Computed values

| compound | symmetry | functional | result |
|---|---|---|---|
| Li5Ni3Mn2O10 | P1 | r2SCAN+U | unit-cell volume 171.2 Å³; number of atoms in the cell 20 |
| Cd₁₄SiTe₁₆ | I4̄2m, No. 121 | r2SCAN+rVV10 | cell volume (Z = 2) 2125 Å³ |
| Sc₂Au₃Ag | P4mm, No. 99 | PBEsol | cell volume (Z = 1) 107.2 Å³ |
| Fe2AlGe | I4/mmm | PET-OMat-S (machine-learned potential) | cell volume V (32 atoms) 376.6 Å³ |
| CdBeSSe | P3m1, No. 156 | PBEsol | volume of the conventional unit cell 82.62 Å³; number of atoms in the cell 4 |
| ScFe₂AlO₆ | P4/mmm, No. 123 | PBEsol | unit-cell volume (Z = 1) 98.72 Å³; volume per atom 9.872 Å³ |
| IrGa15Si8Te8 | C2 | r2SCAN+rVV10 | cell volume (Z = 2) 1611 Å³; volume per atom 25.17 Å³ |
| Pt₇Ga | Fm3̄m, No. 225 | PBEsol | cell volume V (32 atoms) 476.9 Å³; volume per atom 14.90 Å³ |
| Zr₂CoAs₂ | P6₃/mmc, No. 194 | r2SCAN | volume of the conventional unit cell (10 atoms) 174.3 Å³ |
| SbSF | Pnma, No. 62 | LDA | conventional cell volume (Z = 4) 208.5 Å³ |
| BaGeF6 | R-3m | r2SCAN | conventional cell volume (hexagonal axes, Z = 3) 331.9 Å³ |
| B₄NAs₂Bi | I4̄, No. 82 | PBEsol | unit cell volume (16 atoms) 202.3 Å³; volume per atom 12.64 Å³ |
| Cd₅PbS₅Te | P3m1, No. 156 | HSE06 | cell volume (12 atoms) 342.9 Å³; volume per atom 28.57 Å³ |
| Pb₂SeTe | R3m, No. 160 | PET-OMAD-S (machine-learned potential) | unit cell volume (hexagonal axes) 376.5 Å³; number of formula units Z 3 |
| Ti₂CoSi₂ | P4/mbm, No. 127 | PBEsol | unit cell volume (Z = 2) 134.3 Å³ |
| Na₃Ni₂SbO₆ | C2/m, No. 12 | r2SCAN | unit-cell volume (24 atoms) 258.5 Å³ |